Within r²SCAN, Rb2PdPoO6 (P-3m1) is found to have an electron eff. mass (ab plane) of 1.7 mₑ and an effective electron mass in the c direction of 2.7 mₑ.
Bi2CaO6 (P4_2/mnm, No. 136) was studied in r²SCAN, where its ρ equals 7.24 g/cm³, its energy above the convex hull of competing phases equals 55 meV per atom and its cohesive energy per atom equals 4.08 eV per atom.